Computed values

Within PET-MAD-S 1.6 (machine-learned potential), Ga5AlP2As4 (space group Pmm2) is found to have an incompressibility of 68 GPa.
Within DFT-r2SCAN, InHgPTe (space group R3m) is found to have an incompressibility of 52 GPa.
Within DFT-r2SCAN, Mn$_{12}$Sc$_{2}$Si$_{7}$ (space group P-6) is found to have an incompressibility of 88 GPa.
Bi$_{4}$CaO$_{9}$ (space group P2/c) was studied in DFT-r2SCAN, where its incompressibility equals 82 GPa.
Cd$_{2}$Zn$_{4}$Ru (space group I4/mmm) was studied in DFT-PBEsol, where its incompressibility equals 108 GPa.
Within DFT-r2SCAN, Al$_{8}$ZnPd$_{2}$ (space group C2/m) is found to have an incompressibility of 110 GPa.
Y2Ni3Ru (space group R-3m) was studied in DFT-r2SCAN, where its incompressibility equals 141 GPa.
Within r²SCAN+U+rVV10, Fe7Sb10O18Br8 (space group P-1) is found to have an incompressibility of 32 GPa.
Within DFT-r2SCAN, In$_{5}$Co$_{2}$Mg$_{4}$ (space group P2/m) is found to have an incompressibility of 55 GPa.
Ga$_{4}$PbO$_{8}$ (space group C2/m) was studied in r²SCAN+rVV10, where its incompressibility equals 150 GPa.
B2 ruthenium monosilicide was studied in r²SCAN+rVV10, where its incompressibility equals 287 GPa.
Within DFT-r2SCAN, Ga$_{3}$Ni$_{12}$Cr (space group P4/mmm) is found to have an incompressibility of 202 GPa.